DFT results

When CsNaPbCl$_{6}$ (P312, #149) is calculated with r2SCAN+rVV10, the mean atomic volume is 34.8 A^3/atom.

We ran HSE06 hybrid DFT on ScZr$_{3}$ (P4/mmm, #123) and found that its mean atomic volume is 23.8 A^3/atom.

When IrSnTe$_{4}$ (C2/m, #12) (+3% [001] uniaxial strain) is calculated with HSE06 hybrid DFT, the mean atomic volume is 28.2 A^3/atom.

We ran PET-MAD-S 1.6 (machine-learned potential) on Cd$_{3}$Zn$_{3}$SeTe$_{5}$ (P3m1, #156) (P = 1 GPa) and found that its mean atomic volume is 30.1 A^3/atom.